{"formula": "BaCa₂LaIn₄", "sg": "No. 166", "xc": "r2SCAN", "5d-projected local density of states at the Fermi level per eV per barium atom": 0.35, "3d-projected local density of states at the Fermi level per eV per calcium atom": 0.42, "5d-projected local density of states at the Fermi level per eV per lanthanum atom": 0.67, "4f-projected local density of states at the Fermi level per eV per lanthanum atom": 0.17, "5s-projected local density of states at the Fermi level per eV per indium atom": 0.047, "5p-projected local density of states at the Fermi level per eV per indium atom": 0.53}
{"formula": "MgNi₂Ga₅", "sg": "No. 71", "xc": "r2SCAN", "3d-projected local density of states at the Fermi level per eV per nickel atom": 0.36, "4s-projected local density of states at the Fermi level per eV per gallium atom": 0.058, "4p-projected local density of states at the Fermi level per eV per gallium atom": 0.27}
{"formula": "LaHfCo", "sg": "No. 129", "xc": "r2SCAN", "5d-projected local density of states at the Fermi level per eV per lanthanum atom": 0.91, "4f-projected local density of states at the Fermi level per eV per lanthanum atom": 0.096, "5d-projected local density of states at the Fermi level per eV per hafnium atom": 0.74, "3d-projected local density of states at the Fermi level per eV per cobalt atom": 0.54}
{"formula": "Ti₆FeCo", "sg": "No. 38", "xc": "r2SCAN", "3d-projected local density of states at the Fermi level per eV per titanium atom": 0.94, "3d-projected local density of states at the Fermi level per eV per iron atom": 0.50, "3d-projected local density of states at the Fermi level per eV per cobalt atom": 0.59}
{"formula": "VRhGa₂", "sg": "No. 123", "xc": "r2SCAN", "3d-projected local density of states at the Fermi level per eV per vanadium atom": 1.59, "4d-projected local density of states at the Fermi level per eV per rhodium atom": 0.52, "4s-projected local density of states at the Fermi level per eV per gallium atom": 0.031, "4p-projected local density of states at the Fermi level per eV per gallium atom": 0.20}
{"formula": "MgRh₄Si₆", "sg": "No. 121", "xc": "r2SCAN", "4d-projected local density of states at the Fermi level per eV per rhodium atom": 0.093, "3p-projected local density of states at the Fermi level per eV per silicon atom": 0.10}
{"formula": "ScNbGaC", "sg": "No. 187", "xc": "r2SCAN", "3d-projected local density of states at the Fermi level per eV per scandium atom": 0.34, "4d-projected local density of states at the Fermi level per eV per niobium atom": 0.53, "4s-projected local density of states at the Fermi level per eV per gallium atom": 0.029, "4p-projected local density of states at the Fermi level per eV per gallium atom": 0.22, "2p-projected local density of states at the Fermi level per eV per carbon atom": 0.082}
{"formula": "MgRuGa₅", "sg": "No. 123", "xc": "r2SCAN", "4d-projected local density of states at the Fermi level per eV per ruthenium atom": 0.47, "4s-projected local density of states at the Fermi level per eV per gallium atom": 0.050, "4p-projected local density of states at the Fermi level per eV per gallium atom": 0.23}
{"formula": "Sr2Fe2Ge2C", "sg": "C2/m", "xc": "r2SCAN", "4d-projected local density of states at the Fermi level per eV per strontium atom": 0.24, "3d-projected local density of states at the Fermi level per eV per iron atom": 0.94, "4s-projected local density of states at the Fermi level per eV per germanium atom": 0.021, "4p-projected local density of states at the Fermi level per eV per germanium atom": 0.38, "2p-projected local density of states at the Fermi level per eV per carbon atom": 0.14}
{"formula": "MgFePt₂", "sg": "No. 123", "xc": "r2SCAN", "3d-projected local density of states at the Fermi level per eV per iron atom": 0.50, "5d-projected local density of states at the Fermi level per eV per platinum atom": 0.12}
{"formula": "Ta₂AuAl", "sg": "No. 47", "xc": "r2SCAN", "5d-projected local density of states at the Fermi level per eV per tantalum atom": 0.69, "5d-projected local density of states at the Fermi level per eV per gold atom": 0.11, "3p-projected local density of states at the Fermi level per eV per aluminum atom": 0.18}
{"formula": "Ba₂InGa₃Sn₄", "sg": "No. 115", "xc": "r2SCAN", "5d-projected local density of states at the Fermi level per eV per barium atom": 0.28, "5s-projected local density of states at the Fermi level per eV per indium atom": 0.12, "5p-projected local density of states at the Fermi level per eV per indium atom": 0.28, "4s-projected local density of states at the Fermi level per eV per gallium atom": 0.087, "4p-projected local density of states at the Fermi level per eV per gallium atom": 0.22, "5s-projected local density of states at the Fermi level per eV per tin atom": 0.048}